DFT results

With r2SCAN, we obtain for SnMoO4 (space group I41md) a R at λ = 450 nm of 17 %, a R at λ = 550 nm of 13 %, a R at λ = 633 nm of 9 % and a R at λ = 650 nm of 9 %.

With r2SCAN, we obtain for CaAg2In (space group P63/mmc, #194) a R at λ = 450 nm of 50 %, a R at λ = 550 nm of 55 %, a R at λ = 633 nm of 76 % and a R at λ = 650 nm of 77 %.

With r2SCAN+rVV10, we obtain for WMoTeSeS2 (space group P3m1, #156) a R at λ = 450 nm of 44 %, a R at λ = 550 nm of 42 %, a R at λ = 633 nm of 40 % and a R at λ = 650 nm of 40 %.

With r2SCAN, we obtain for Ca2Ag3Al4Sn (space group P-4m2, #115) a R at λ = 450 nm of 58 %, a R at λ = 550 nm of 54 %, a R at λ = 633 nm of 53 % and a R at λ = 650 nm of 51 %.

With r2SCAN+rVV10, we obtain for LaYTe2 (space group R3m, #160) a R at λ = 450 nm of 17 %, a R at λ = 550 nm of 20 %, a R at λ = 633 nm of 25 % and a R at λ = 650 nm of 28 %.

Calculations on LaSc4Zn5 (space group P4/mmm) with r2SCAN yield a R at λ = 450 nm of 53 %, a R at λ = 550 nm of 52 %, a R at λ = 633 nm of 51 % and a R at λ = 650 nm of 52 %.

Calculations on HfTi5Fe6 (space group Cmmm, #65) with r2SCAN yield a R at λ = 450 nm of 59 %, a R at λ = 550 nm of 58 %, a R at λ = 633 nm of 59 % and a R at λ = 650 nm of 58 %.

With r2SCAN, we obtain for Y2ReB6 (space group Pbam, #55) a R at λ = 450 nm of 42 %, a R at λ = 550 nm of 41 %, a R at λ = 633 nm of 39 % and a R at λ = 650 nm of 39 %.

Calculations on Lu2Ni3B6 (space group Cmmm, #65) with r2SCAN yield a R at λ = 450 nm of 49 %, a R at λ = 550 nm of 53 %, a R at λ = 633 nm of 59 % and a R at λ = 650 nm of 59 %.

Calculations on SrAu6Ge (space group R-3m) with r2SCAN yield a R at λ = 450 nm of 59 %, a R at λ = 550 nm of 61 %, a R at λ = 633 nm of 64 % and a R at λ = 650 nm of 64 %.

With r2SCAN, we obtain for Mn2FeCo (space group F-43m, #216) a R at λ = 450 nm of 56 %, a R at λ = 550 nm of 54 %, a R at λ = 633 nm of 52 % and a R at λ = 650 nm of 52 %.

Calculations on Ba6Ag5Zn (space group Cmmm, #65) with r2SCAN yield a R at λ = 450 nm of 51 %, a R at λ = 550 nm of 34 %, a R at λ = 633 nm of 25 % and a R at λ = 650 nm of 26 %.